Within DFT-r2SCAN, cesium yttrium mercury fluoride (Cs2YHg3F12) (space group R-3m) is found to have an energy of formation of -2.45 eV/atom.
VSeTe (space group P3m1) was studied in rVV10 (remark: doubtful: the cell is unstable against strain in DFT), where its elastic constant C44 equals 13.86 GPa and its Poisson's ratio (Hill average) equals 0.308.
strontium zinc phosphide (SrZnP14) (space group Pnma) was studied in DFT-r2SCAN, where its energy of formation equals -0.28 eV/atom.
Y6NSe3S2 (space group C2/m) was studied in DFT-r2SCAN, where its mean Bader basin volume (Y) equals 15.5 Å³, its mean Bader basin volume (N) equals 18.5 Å³, its mean Bader basin volume (Se) equals 31.0 Å³ and its mean Bader basin volume (S) equals 26.3 Å³.
Within DFT-r2SCAN, lanthanum manganese tin sulfide (La6MnSn2S14) (space group P3) (at 300 K) is found to have a cubic forces at classical thermal displacements percent of harmonic of 18, a four phonon percent of heat carrying phonons scattering of 6 and a tunnelling percent of conductivity of 16.
C2As2F12N2Te4 (space group P21/c) (at 4 GPa) was studied in BEEF-vdW, where its mean electron mass equals 1.30 m_e.
Within DFT-r2SCAN, the (010) surface of LaLuO3 (space group Pnma) (ending in half a plane of LaO over O, from the bulk band edges) is found to have a surface ionization energy of 3.96 eV.
Within r2SCAN+rVV10, copper titanium fluoride (Cu2TiF8) (space group C2/m) is found to have a mean electron mass of 48.00 m_e.
antifluorite Mg2Ge (space group Fm-3m) was studied in r2SCAN with spin–orbit coupling (remark: The undoped crystal's own electrons and holes change the coefficient by 10 μV/K or more up to 10¹⁹ per cm³ at 600 K and up to 10²⁰ at 900 K, and the second set's often at heavier doping and lower temperature too. Those values, of which some even have their sign reversed, hang on the gap, and on giving electrons and holes the same relaxation time. r2SCAN usually makes a gap too narrow. HSE06 gives these bands a gap of 0.44 eV), where its undoped carriers of each sign (300 K) equals 1.1e+16 per cm³, its undoped carriers of each sign (600 K) equals 1.3e+18 per cm³ and its undoped carriers of each sign (900 K) equals 9.1e+18 per cm³.
DyCd (space group Pm-3m) was studied in DFT-r2SCAN, where its permittivity at 633 nm (ε1) equals 0.32 and its permittivity at 633 nm (ε2) equals 17.
Within HSE06+D3, LiCd2AlTe4 (space group Pmn21) is found to have a net moment of 0.00 μB/atom.
LaPdAuIn2 (space group P4/nmm) was studied in DFT-r2SCAN, where its energy of formation equals -0.72 eV/atom.
AgCuHgSiS4 (space group I-4) was studied in DFT-r2SCAN, where its electron mass (in the ab plane) equals 0.17 m_e and its electron mass (along c) equals 0.27 m_e.
lanthanum palladium germanide (LaPdGe2) (space group Immm) was studied in DFT-r2SCAN, where its reflectance (450 nm) equals 48 %, its reflectance (550 nm) equals 48 %, its reflectance (633 nm) equals 51 % and its reflectance (650 nm) equals 51 %.
Within DFT-r2SCAN, praseodymium platinum boride (PrPt3B) (space group P4mm) is found to have a unscreened plasma energy of free electrons of 3.76 eV, a lowest plasmon of 14.53 eV, a sunlight absorbed by an opaque piece of 41 %, a daylight through a 10 nm film of 17 %, a width of hyperbolic range of 0.00 eV and a mean interband ε2 from 800 to 2500 nm of 30.
Within DFT-r2SCAN, Ta5Cr4Ru (space group P4/mmm) is found to have a permittivity at 633 nm (ε1) of 7.9 and a permittivity at 633 nm (ε2) of 25.
Ba8As5O (space group I-4) was studied in r2SCAN+rVV10, where its resistivity times mean free path along worst axis equals 88.2 ×10⁻¹⁶ Ω m².
tin tantalum sulfide (SnTa3S6) (space group P63/mcm) was studied in DFT-r2SCAN, where its permittivity at 633 nm (ε1) equals 12 and its permittivity at 633 nm (ε2) equals 8.2.
Within DFT-r2SCAN, SrAuGe3 (space group I4mm) is found to have a lowest optical phonon at the zone centre (negative if imaginary) of 73.12 cm⁻¹.
Sn(Bi) in bismuth zinc zirconium oxide (Bi2ZnZrO6) (space group R3) (site 3a at 0 0 0.5) was studied in r2SCAN with HSE06 band edges, where its transition level above valence band (+1/-1) equals 2.55 eV and its transition level below conduction band (+1/-1) equals 1.71 eV.
LiSr2Al(CN2)4 (space group C2/c) was studied in DFT-r2SCAN, where its mean Bader basin volume (Li) equals 3.6 Å³, its mean Bader basin volume (Sr) equals 17.6 Å³, its mean Bader basin volume (Al) equals 3.9 Å³, its mean Bader basin volume (C) equals 7.0 Å³ and its mean Bader basin volume (N) equals 19.4 Å³.
Within DFT-r2SCAN, the Mg-Hf-Ni compound MgHfNi2 (space group Fm-3m) is found to have an energy of formation of -0.33 eV/atom.
calcium palladium fluoride (CaPdF6) (space group Fm-3m) (+3% biaxial strain in the (111) plane) was studied in DFT-r2SCAN (remark: without LO-TO splitting), where its top optical phonon equals 623 cm-1.
zirconium bromide (ZrBr) (space group R-3m) was studied in HSE06 with spin–orbit coupling, where its undoped Seebeck coefficient (a, 300 K) equals 58 μV/K, its undoped Seebeck coefficient (a, 600 K) equals 17 μV/K, its undoped Seebeck coefficient (a, 900 K) equals 1 μV/K and its undoped Seebeck coefficient (c, 300 K) equals -262 μV/K.
Sr(i) in K2NiF4-type Sr2HfO4 (in the growth that favours it most) was studied in r2SCAN with HSE06 band edges (remark: further charges may be stable; The perfect crystal gains by a distortion that a defect or a carrier set off in another calculation, so it is probably unstable at 0 K, and these numbers are for the undistorted form), where its formation energy with Fermi level at valence band top (charge +2) equals -5.01 eV.
Within r2SCAN+rVV10, P63/mmc NbSe2(0001) on R-3m CuInO2(01-12) is found to have a shortest distance across of 2.85 Å and an interface dipole of 0.95 eV.
anti-Ruddlesden-Popper Ba4Sb2O (space group I4/mmm) was studied in r2SCAN+rVV10, where its distance to the next valence band equals 0.00 eV.
Within PBEsol+DMFT at 600 K with no U on the anions and a fixed double counting, paramagnetic, cobalt copper nitride (Co3CuN) (space group Pm-3m) (double counting: fixed, bands: pbesol, kelvin: 600) is found to have a paramagnet's gap by DMFT of 0.0 eV, a mass enhancement by DMFT of 2.59, an electronic heat capacity coefficient γ by DMFT, per formula unit of 96.2 mJ/(mol K²), a paramagnet's largest lasting local moment along one axis by DMFT of 0.76 μB and a largest instantaneous local moment along one axis by DMFT of 1.56 μB.
Within DFT-r2SCAN, In6PSb5 (space group C222) (+4.5% shear strain between [100] and [010]) (remark: without LO-TO splitting) is found to have a top optical phonon of 289 cm-1.
Within DFT-HSE06, Ru7Pd (space group Im-3m) is found to have a density of states within about 0.2 eV of the Fermi level of 1.254 states/eV per atom.
Within rev-vdW-DF2, the (100) surface of SrAu3Si2 (space group C2/m) (21.9 Å film) (remark: doubtful: it includes the strain energy of another functional's geometry) is found to have a surface energy of 1.00 J/m2.
Within PET-OMat-S (machine-learned potential), platinum nickel sulfide (PtNi3S6) (space group R-3) (R-3 order with 50% unlike pairs) is found to have a bulk modulus of 117 GPa.